Formula, Space group, Functional, Result
K2Au3Tl, "Pmma, #51", PBE, volume of the conventional unit cell (12 atoms) 356.2 Å³
Tl2CdSnTe4, "I-42m, #121", r2SCAN+rVV10, conventional cell volume (Z = 2) 522.6 Å³